DFT results

La$_{3}$Ga$_{2}$Al$_{4}$ in C2/m was studied in r²SCAN, where its N_5d(E$_{F}$) of La in states/(eV·La atom) equals 0.92, its N_4f(E$_{F}$) of La in states/(eV·La atom) equals 0.056, its N_4s(E$_{F}$) of Ga in states/(eV·Ga atom) equals 0.010, its N_4p(E$_{F}$) of Ga in states/(eV·Ga atom) equals 0.20 and its N_3p(E$_{F}$) of Al in states/(eV·Al atom) equals 0.25.
Ca$_{5}$Sn$_{3}$ in P6$_{3}$/mcm was studied in r²SCAN, where its N_3d(E$_{F}$) of Ca in states/(eV·Ca atom) equals 0.50, its N_5s(E$_{F}$) of Sn in states/(eV·Sn atom) equals 0.011 and its N_5p(E$_{F}$) of Sn in states/(eV·Sn atom) equals 1.08.